DFT results

Q: What does DFT (r2SCAN) give for GaFe [R-3m] (at 600 K) (remark: metallic, and in good metals electrons carry most of the heat; the lattice part leaves out scattering by electrons, so may be too high)?
A: The intragrain lattice thermal conductivity along a for a grain size of 100 nm is 1.2 W m-1 K-1, the b-axis κ_ph within one 100 nm crystallite is 1.2 W m-1 K-1 and the lattice contribution to the thermal conductivity along c within one grain of size 100 nm is 1.5 W m-1 K-1.

Task: estimate the r2SCAN+U result for BaCoP2O8 [R-3] (at 300 K).
Answer: intragrain lattice thermal conductivity along a for a grain size of 100 nm 5.3 W m-1 K-1, b-axis κ_ph within one 100 nm crystallite 5.3 W m-1 K-1 and lattice contribution to the thermal conductivity along c within one grain of size 100 nm 1.9 W m-1 K-1

Q: What does r2SCAN+rVV10 give for Ga4HgSb4Te [R3m] (at 600 K)?
A: The intragrain lattice thermal conductivity along a for a grain size of 100 nm is 1.6 W m-1 K-1, the b-axis κ_ph within one 100 nm crystallite is 1.6 W m-1 K-1 and the lattice contribution to the thermal conductivity along c within one grain of size 100 nm is 0.46 W m-1 K-1.

Task: estimate the DFT (r2SCAN) result for Y2HfO5 [Pnma] (at 600 K).
Answer: intragrain lattice thermal conductivity along a for a grain size of 100 nm 1.8 W m-1 K-1, b-axis κ_ph within one 100 nm crystallite 3.8 W m-1 K-1 and lattice contribution to the thermal conductivity along c within one grain of size 100 nm 1.9 W m-1 K-1